Simulation summary

RbBaSiO₃(OH) (space group P2₁, no. 4) was studied in DFT (r2SCAN), where its mean Bader basin volume (Rb) equals 24.6 Å³, its mean Bader basin volume (Ba) equals 25.9 Å³, its mean Bader basin volume (H) equals 1.5 Å³, its mean Bader basin volume (Si) equals 3.0 Å³ and its mean Bader basin volume (O) equals 18.0 Å³.